Computed values

Hg3 S2 Se1 (Cc) / vdW-DF-cx / density ρ: 7.68 g/cm³ / energy relative to competing phases: 27 meV/atom / total DOS at the Fermi energy: 0.01 per eV per atom
Au4 In2 Sr3 (C2/m) / r2SCAN meta-GGA / stiffness coefficient c46: -4.8 GPa
monoclinic CeTaO₄ / r2SCAN+U shifted to the HSE06 gap / calculated blueshift of the absorption onset from the bandgap: 0.07 eV / direct-transition absorption onset at α = 10 × 10⁴ cm⁻¹: 6.05 eV / optical absorption coefficient for vertical transitions at a wavelength of 589 nm: 0.00 per μm / ideal PCE at 0.5 μm absorber thickness (direct transitions only): 6.5 %
Rh(100) (Fm3̄m)/CaO(100) (Fm3̄m) / r2SCAN+rVV10 / minimum interfacial distance: 2.34 angstrom / interfacial dipole: 2.77 eV
Cs1 H4 K1 Rb2 (P4/mmm) / r2SCAN+D3(BJ) / static relative permittivity: 10.5
CaCo4Sb12 (Im-3) / r2SCAN meta-GGA / shortest Co–Sb distance: 2.55 angstrom / shortest Ca–Sb distance: 3.40 angstrom
Ge1 Pt1 Ta1 (Pnma) / r2SCAN+SOC / calculated energy band gap: 0.00 eV
Pt2S3 (R-3m), neutral Pt vacancy (3-fold site), 40-atom cell, Pt-rich / rMS-RPBEl (remark: doubtful: it includes the strain energy of another functional's geometry) / ΔEf: 2.27 eV
Be3 Se4 Zn1 (P4̄3m) / r2SCAN meta-GGA / bulk-to-shear modulus ratio: 1.61 / P-wave velocity VP: 5.51 km/s / S-wave velocity VS: 3.21 km/s / Debye-averaged speed of sound: 3.56 km/s / ΘD: 401 K / minimum lattice thermal conductivity κ_min: 0.95 W m⁻¹ K⁻¹
As1 Be2 N3 (Cmc2₁) / DFT-LDA / formation enthalpy: -0.81 eV atom⁻¹
NaCdPO4 (I-4), +3% biaxial strain in the (100) plane / r2SCAN+D3(BJ) / mean high-frequency relative permittivity: 2.442 / mean long-wavelength refractive index: 1.563
Br4 O1 W1 (I4), oxygen antisite on the bromine site / r2SCAN+rVV10 with HSE06 band edges / (+/0) level relative to the valence band maximum: 0.42 eV / (+/0) level's depth below the conduction band minimum: 1.38 eV / (0/−) level relative to the valence band maximum: 0.99 eV / (0/−) level's depth below the conduction band minimum: 0.81 eV
Fe3In4 (C2/m), at 16 GPa / SCAN+rVV10 / net spin moment: 0.00 μ_B/atom
O5 S2 Ti2 Y2 (I4/mmm) / r2SCAN meta-GGA / net spin moment: 0.00 μ_B/atom
Co1 Hf2 Ir1 (P4/mmm) / r2SCAN meta-GGA / ε1 at 633 nm: 3.0 / imaginary part of the relative permittivity at 633 nm: 15
Mg1 P2 Zn2 (P3̄m1) / HSE06 hybrid DFT / lowest optical-branch frequency at the BZ center (negative for an imaginary mode): 104.0 cm^-1